Computed values

Within r2SCAN, MgZn2Se3 (Cc) is found to have a CV at 50 K of 47.4 J/(mol K), a CV at 100 K of 94.8 J/(mol K), a CV at 200 K of 130.8 J/(mol K), a CV at 298 K of 140.4 J/(mol K), a CV at 600 K of 147.0 J/(mol K) and a CV at 1000 K of 148.8 J/(mol K).
Within r2SCAN+U, nickel tantalum oxide (NiTaO4) (No. 109) is found to have a CV at 50 K of 14.4 J/(mol K), a CV at 100 K of 42.6 J/(mol K), a CV at 200 K of 88.2 J/(mol K), a CV at 298 K of 112.8 J/(mol K), a CV at 600 K of 138.0 J/(mol K) and a CV at 1000 K of 145.2 J/(mol K).
Zr2O(AsO4)2 (C2/m) was studied in r2SCAN, where its CV at 50 K equals 38 J/(mol K), its CV at 100 K equals 101 J/(mol K), its CV at 200 K equals 187 J/(mol K), its CV at 298 K equals 235 J/(mol K), its CV at 600 K equals 292 J/(mol K) and its CV at 1000 K equals 312 J/(mol K).
FeSc(AsO4)2 (No. 119) was studied in r2SCAN+U, where its CV at 50 K equals 28 J/(mol K), its CV at 100 K equals 90 J/(mol K), its CV at 200 K equals 174 J/(mol K), its CV at 298 K equals 217 J/(mol K), its CV at 600 K equals 270 J/(mol K) and its CV at 1000 K equals 288 J/(mol K).
palladium indium tantalum oxide (PdInTaO6) (No. 102) was studied in r2SCAN, where its CV at 50 K equals 22.5 J/(mol K), its CV at 100 K equals 66.6 J/(mol K), its CV at 200 K equals 131.4 J/(mol K), its CV at 298 K equals 167.4 J/(mol K), its CV at 600 K equals 207.0 J/(mol K) and its CV at 1000 K equals 217.8 J/(mol K).
Within r2SCAN+U, Ni2P5O15 (P2/c) is found to have a CV at 50 K of 51 J/(mol K), a CV at 100 K of 141 J/(mol K), a CV at 200 K of 271 J/(mol K), a CV at 298 K of 350 J/(mol K), a CV at 600 K of 469 J/(mol K) and a CV at 1000 K of 515 J/(mol K).
samarium manganese aluminum sulfide (Sm3MnAlS7) (No. 173) was studied in r2SCAN, where its CV at 50 K equals 72 J/(mol K), its CV at 100 K equals 163 J/(mol K), its CV at 200 K equals 245 J/(mol K), its CV at 298 K equals 271 J/(mol K), its CV at 600 K equals 292 J/(mol K) and its CV at 1000 K equals 296 J/(mol K).
barium copper phosphide (BaCu8P4) (No. 87) was studied in r2SCAN, where its CV at 50 K equals 107 J/(mol K), its CV at 100 K equals 203 J/(mol K), its CV at 200 K equals 278 J/(mol K), its CV at 298 K equals 302 J/(mol K), its CV at 600 K equals 318 J/(mol K) and its CV at 1000 K equals 322 J/(mol K).
Within r2SCAN, Ba2Y(CO3)2F3 (No. 60) is found to have a CV at 50 K of 55 J/(mol K), a CV at 100 K of 136 J/(mol K), a CV at 200 K of 214 J/(mol K), a CV at 298 K of 251 J/(mol K), a CV at 600 K of 305 J/(mol K) and a CV at 1000 K of 329 J/(mol K).
potassium lead oxide (K2PbO3) (No. 62) was studied in r2SCAN, where its CV at 50 K equals 39.6 J/(mol K), its CV at 100 K equals 79.2 J/(mol K), its CV at 200 K equals 115.8 J/(mol K), its CV at 298 K equals 130.8 J/(mol K), its CV at 600 K equals 144.0 J/(mol K) and its CV at 1000 K equals 147.6 J/(mol K).
Ag2HgGeTe3Se (No. 8) was studied in r2SCAN+rVV10, where its CV at 50 K equals 105.6 J/(mol K), its CV at 100 K equals 159.2 J/(mol K), its CV at 200 K equals 187.2 J/(mol K), its CV at 298 K equals 193.6 J/(mol K), its CV at 600 K equals 198.4 J/(mol K) and its CV at 1000 K equals 199.2 J/(mol K).
BaSeS3 (No. 62) was studied in r2SCAN+rVV10, where its CV at 50 K equals 43.5 J/(mol K), its CV at 100 K equals 79.0 J/(mol K), its CV at 200 K equals 106.5 J/(mol K), its CV at 298 K equals 115.5 J/(mol K), its CV at 600 K equals 122.5 J/(mol K) and its CV at 1000 K equals 124.0 J/(mol K).
Within r2SCAN+rVV10, C15 KBi2 is found to have a CV at 50 K of 54.0 J/(mol K), a CV at 100 K of 68.4 J/(mol K), a CV at 200 K of 73.2 J/(mol K), a CV at 298 K of 74.1 J/(mol K), a CV at 600 K of 74.7 J/(mol K) and a CV at 1000 K of 74.7 J/(mol K).
Within r2SCAN, scandium fluoride (ScF3) (No. 191) is found to have a CV at 50 K of 18.0 J/(mol K), a CV at 100 K of 42.4 J/(mol K), a CV at 200 K of 70.4 J/(mol K), a CV at 298 K of 83.2 J/(mol K), a CV at 600 K of 94.8 J/(mol K) and a CV at 1000 K of 98.0 J/(mol K). In the lab, ScF3 (Pm-3m) shows a heat capacity of 84.8 J/(mol K).
C8H6O2N2S4 (No. 2) was studied in r2SCAN+rVV10, where its CV at 50 K equals 59 J/(mol K), its CV at 100 K equals 117 J/(mol K), its CV at 200 K equals 198 J/(mol K), its CV at 298 K equals 255 J/(mol K), its CV at 600 K equals 378 J/(mol K) and its CV at 1000 K equals 453 J/(mol K).
Within r2SCAN+rVV10, anticotunnite Rb2S is found to have a CV at 50 K of 42.3 J/(mol K), a CV at 100 K of 61.8 J/(mol K), a CV at 200 K of 71.1 J/(mol K), a CV at 298 K of 73.2 J/(mol K), a CV at 600 K of 74.4 J/(mol K) and a CV at 1000 K of 74.7 J/(mol K).
Within r2SCAN+rVV10, ReO3F (P2/c) is found to have a CV at 50 K of 19.0 J/(mol K), a CV at 100 K of 41.5 J/(mol K), a CV at 200 K of 73.0 J/(mol K), a CV at 298 K of 90.0 J/(mol K), a CV at 600 K of 112.0 J/(mol K) and a CV at 1000 K of 119.5 J/(mol K).
Within r2SCAN, MoO3 (Pc) is found to have a CV at 50 K of 10.4 J/(mol K), a CV at 100 K of 30.0 J/(mol K), a CV at 200 K of 57.2 J/(mol K), a CV at 298 K of 72.0 J/(mol K), a CV at 600 K of 90.0 J/(mol K) and a CV at 1000 K of 96.0 J/(mol K). Experiment gives MoO3 (Pnma) a heat capacity of 77.14 J/(mol K) (273 K).
Within r2SCAN+U, BaCo3(P2O7)2 (No. 14) is found to have a CV at 50 K of 57 J/(mol K), a CV at 100 K of 154 J/(mol K), a CV at 200 K of 286 J/(mol K), a CV at 298 K of 365 J/(mol K), a CV at 600 K of 475 J/(mol K) and a CV at 1000 K of 519 J/(mol K).
EuPt2 (Fd-3m) was studied in r2SCAN, where its CV at 50 K equals 38.7 J/(mol K), its CV at 100 K equals 61.5 J/(mol K), its CV at 200 K equals 71.1 J/(mol K), its CV at 298 K equals 73.2 J/(mol K), its CV at 600 K equals 74.4 J/(mol K) and its CV at 1000 K equals 74.7 J/(mol K).
Eu2H3Cl (No. 164) was studied in r2SCAN, where its CV at 50 K equals 37.8 J/(mol K), its CV at 100 K equals 61.2 J/(mol K), its CV at 200 K equals 79.8 J/(mol K), its CV at 298 K equals 96.0 J/(mol K), its CV at 600 K equals 127.2 J/(mol K) and its CV at 1000 K equals 140.4 J/(mol K).
Al5As3Se3 (No. 25) was studied in r2SCAN, where its CV at 50 K equals 67 J/(mol K), its CV at 100 K equals 136 J/(mol K), its CV at 200 K equals 214 J/(mol K), its CV at 298 K equals 243 J/(mol K), its CV at 600 K equals 266 J/(mol K) and its CV at 1000 K equals 272 J/(mol K).
lithium barium antimonide (LiBaSb) (No. 194) was studied in r2SCAN+rVV10, where its CV at 50 K equals 33.3 J/(mol K), its CV at 100 K equals 51.3 J/(mol K), its CV at 200 K equals 65.7 J/(mol K), its CV at 298 K equals 70.2 J/(mol K), its CV at 600 K equals 73.5 J/(mol K) and its CV at 1000 K equals 74.4 J/(mol K).
alpha-ZnP2 was studied in r2SCAN, where its CV at 50 K equals 12.6 J/(mol K), its CV at 100 K equals 31.5 J/(mol K), its CV at 200 K equals 54.6 J/(mol K), its CV at 298 K equals 63.9 J/(mol K), its CV at 600 K equals 71.7 J/(mol K) and its CV at 1000 K equals 73.8 J/(mol K). In experiments on ZnP2 (phase not stated), the heat capacity is 73.2 J/(mol K) (298 K).
Within r2SCAN, Mn2CrGeS6 (No. 146) is found to have a CV at 50 K of 43 J/(mol K), a CV at 100 K of 127 J/(mol K), a CV at 200 K of 204 J/(mol K), a CV at 298 K of 227 J/(mol K), a CV at 600 K of 244 J/(mol K) and a CV at 1000 K of 247 J/(mol K).
Within r2SCAN, barium niobium fluoride (BaNbF7) (No. 11) is found to have a CV at 50 K of 51.3 J/(mol K), a CV at 100 K of 97.2 J/(mol K), a CV at 200 K of 158.4 J/(mol K), a CV at 298 K of 187.2 J/(mol K), a CV at 600 K of 213.3 J/(mol K) and a CV at 1000 K of 220.5 J/(mol K).
Within r2SCAN, lithium holmium sulfide (LiHoS2) (No. 166) is found to have a CV at 50 K of 22.0 J/(mol K), a CV at 100 K of 55.6 J/(mol K), a CV at 200 K of 84.0 J/(mol K), a CV at 298 K of 92.0 J/(mol K), a CV at 600 K of 98.0 J/(mol K) and a CV at 1000 K of 99.2 J/(mol K).
Within r2SCAN+U, MgMn2(PO4)2 (No. 2) is found to have a CV at 50 K of 31 J/(mol K), a CV at 100 K of 90 J/(mol K), a CV at 200 K of 170 J/(mol K), a CV at 298 K of 218 J/(mol K), a CV at 600 K of 283 J/(mol K) and a CV at 1000 K of 308 J/(mol K).
strontium zinc antimonide (SrZnSb) (No. 12) was studied in r2SCAN+rVV10, where its CV at 50 K equals 35.4 J/(mol K), its CV at 100 K equals 59.7 J/(mol K), its CV at 200 K equals 70.5 J/(mol K), its CV at 298 K equals 72.9 J/(mol K), its CV at 600 K equals 74.4 J/(mol K) and its CV at 1000 K equals 74.7 J/(mol K).
Cu2FeSiSe4 (No. 121) was studied in r2SCAN, where its CV at 50 K equals 63.2 J/(mol K), its CV at 100 K equals 124.0 J/(mol K), its CV at 200 K equals 171.2 J/(mol K), its CV at 298 K equals 185.6 J/(mol K), its CV at 600 K equals 196.0 J/(mol K) and its CV at 1000 K equals 198.4 J/(mol K).
scheelite-type BaWO4 was studied in r2SCAN, where its CV at 50 K equals 35.4 J/(mol K), its CV at 100 K equals 67.2 J/(mol K), its CV at 200 K equals 99.0 J/(mol K), its CV at 298 K equals 115.8 J/(mol K), its CV at 600 K equals 137.4 J/(mol K) and its CV at 1000 K equals 144.6 J/(mol K). When it is measured, the heat capacity is 133.8 J/(mol K) (298 K).
ordered Cd0.5Zn0.5Se (No. 122) was studied in r2SCAN+rVV10, where its CV at 50 K equals 19.2 J/(mol K), its CV at 100 K equals 35.2 J/(mol K), its CV at 200 K equals 45.2 J/(mol K), its CV at 298 K equals 47.6 J/(mol K), its CV at 600 K equals 49.4 J/(mol K) and its CV at 1000 K equals 49.6 J/(mol K).